First-principles data

When YScB2O6 (P-1) is calculated with the RPA on formation and cohesion (on r²SCAN's orbitals), the formation energy by the RPA is -3.34 eV per atom and the cohesive energy by the RPA is 6.75 eV per atom.